Calculated properties

r²SCAN gives Tb2OSeF2 (space group P6_3/m, #176) (at 300 K) a 50% quantile of the κ_L-weighted phonon frequency distribution for a 100 nm grain size of 68 cm^-1 and a 90% quantile of the κ_L-weighted phonon frequency distribution for a 100 nm grain size of 148 cm^-1.

r²SCAN gives LiCaVO4 (space group Cmcm) (at 300 K) a 50% quantile of the κ_L-weighted phonon frequency distribution for a 100 nm grain size of 89 cm^-1 and a 90% quantile of the κ_L-weighted phonon frequency distribution for a 100 nm grain size of 218 cm^-1.

r²SCAN predicts that La3ScO6 (space group Cmc21) (at 600 K) has a 50% quantile of the κ_L-weighted phonon frequency distribution for a 100 nm grain size of 53 cm^-1 and a 90% quantile of the κ_L-weighted phonon frequency distribution for a 100 nm grain size of 268 cm^-1.

r2SCAN+rVV10 predicts that Cr2Se3S (space group P3m1, #156) (at 300 K) has a 50% quantile of the κ_L-weighted phonon frequency distribution for a 100 nm grain size of 82 cm^-1 and a 90% quantile of the κ_L-weighted phonon frequency distribution for a 100 nm grain size of 131 cm^-1.

r2SCAN+U predicts that AlMoO4 (space group Cmmm, #65) (at 300 K) has a 50% quantile of the κ_L-weighted phonon frequency distribution for a 100 nm grain size of 162 cm^-1 and a 90% quantile of the κ_L-weighted phonon frequency distribution for a 100 nm grain size of 364 cm^-1.

r²SCAN gives ZnSiP (space group C2/m) (at 600 K) a 50% quantile of the κ_L-weighted phonon frequency distribution for a 100 nm grain size of 132 cm^-1 and a 90% quantile of the κ_L-weighted phonon frequency distribution for a 100 nm grain size of 288 cm^-1.

r2SCAN+U gives schafarzikite-type MnSb2O4 (at 300 K) a 50% quantile of the κ_L-weighted phonon frequency distribution for a 100 nm grain size of 52 cm^-1 and a 90% quantile of the κ_L-weighted phonon frequency distribution for a 100 nm grain size of 246 cm^-1.

r²SCAN predicts that Sr6Cr9O2S22 (space group R-3) (at 300 K) has a 50% quantile of the κ_L-weighted phonon frequency distribution for a 100 nm grain size of 41 cm^-1 and a 90% quantile of the κ_L-weighted phonon frequency distribution for a 100 nm grain size of 127 cm^-1.

r2SCAN+U predicts that BiMn(BO3)2 (space group P-1, #2) (at 300 K) has a 50% quantile of the κ_L-weighted phonon frequency distribution for a 100 nm grain size of 80 cm^-1 and a 90% quantile of the κ_L-weighted phonon frequency distribution for a 100 nm grain size of 324 cm^-1.

r2SCAN+rVV10 gives Janus SnSeS (space group P3m1, #156) (at 600 K) a 50% quantile of the κ_L-weighted phonon frequency distribution for a 100 nm grain size of 62 cm^-1 and a 90% quantile of the κ_L-weighted phonon frequency distribution for a 100 nm grain size of 118 cm^-1.

r2SCAN+rVV10 predicts that Ba5Bi3 (space group P63/mcm) (at 300 K) has a 50% quantile of the κ_L-weighted phonon frequency distribution for a 100 nm grain size of 48 cm^-1 and a 90% quantile of the κ_L-weighted phonon frequency distribution for a 100 nm grain size of 81 cm^-1.

r2SCAN+rVV10 predicts that SrLaAgSe3 (space group Pnma, #62) (at 300 K) has a 50% quantile of the κ_L-weighted phonon frequency distribution for a 100 nm grain size of 41 cm^-1 and a 90% quantile of the κ_L-weighted phonon frequency distribution for a 100 nm grain size of 110 cm^-1.